Cu<sub>3</sub>NbTe<sub>3</sub>Se (space group R3m) / r2SCAN+rVV10 / energy above the hull (EAH) 2 meV atom⁻¹ / E<sub>coh</sub> 4.06 eV per atom / crystallographic density D<sub>x</sub> 6.23 g/cm3 / energy of formation including the spin-orbit interaction -0.383 eV per atom